Calculated properties

Task: estimate the DFT-PBEsol result for MnTl$_{2}$Br$_{4}$Cl$_{2}$ (I4/mmm, #139) (remark: other calculations of this phase find no net moment).
Answer: net magnetic moment 3.00 μB/formula unit

Task: estimate the DFT-PBEsol result for Cr$_{2}$VTiN$_{4}$ (Pm, #6) (remark: doubtful: it relaxed to a cell whose proportions differ from the given one's by over 8%; another spin order may be lower).
Answer: net magnetic moment 2.79 μB/formula unit

Task: estimate the MS-B86bl result for GdRh3C (Pm-3m) (remark: other calculations of this phase find no net moment).
Answer: net magnetic moment 7.02 μB/formula unit

Q: What does r²SCAN+rVV10 give for Bi$_{2}$Ca$_{3}$Te$_{6}$ (R$\bar{3}$m, #166)?
A: The net magnetic moment is 0.00 μB/formula unit.